DFT results

| formula | space group | functional | result |
|---|---|---|---|
| SnK2Cl2F4 | I4/mmm | r²SCAN | C11 29.8 GPa; C12 9.5 GPa; C13 15.0 GPa; C33 34.7 GPa; C44 3.6 GPa; C66 3.2 GPa |
| PtSi | P63/mmc | r²SCAN | C11 253 GPa; C12 187 GPa; C13 112 GPa; C33 472 GPa; C44 73.5 GPa |
| Co2BiBP2O10 | P21/m | r2SCAN+U | C11 182 GPa; C12 70.5 GPa; C13 73.4 GPa; C22 236 GPa; C23 77.2 GPa; C33 196 GPa |
| Zr3O3N2 | Cm | r²SCAN | C11 318 GPa; C12 148 GPa; C13 107 GPa; C22 306 GPa; C23 123 GPa; C33 318 GPa |